Calculated properties

According to PBEsol+DMFT, Co6BSnPb [P42/mmc, #131] has a coefficient of the T-linear term in the electronic heat capacity of 44.271 mJ/(mol K²).
At the PBEsol+DMFT level, HfTiMn4 [F-43m] shows a coefficient of the T-linear term in the electronic heat capacity of 44.262 mJ/(mol K²).
At the PBEsol+DMFT level, PdIrGe2 [Pmc21] shows a coefficient of the T-linear term in the electronic heat capacity of 1.728 mJ/(mol K²).
At the PBEsol+DMFT level, YCrFeCoC [Pmmm, #47] (-3% biaxial strain in the (001) plane) shows a coefficient of the T-linear term in the electronic heat capacity of 32.205 mJ/(mol K²).
According to PBEsol+DMFT, Mo4SiC2P [P-6m2, #187] has a coefficient of the T-linear term in the electronic heat capacity of 13.576 mJ/(mol K²).
According to PBEsol+DMFT, ZrTi2S2Se4 [C2/m, #12] has a coefficient of the T-linear term in the electronic heat capacity of 0.549 mJ/(mol K²).
At the PBEsol+DMFT level, Ni2AuSn2Sb2 [R-3m] shows a coefficient of the T-linear term in the electronic heat capacity of 9.359 mJ/(mol K²).
According to PBEsol+DMFT, FeCu2Ga4 [I4/mmm, #139] (on the lattice of FeCu2Al4) has a coefficient of the T-linear term in the electronic heat capacity of 16.121 mJ/(mol K²).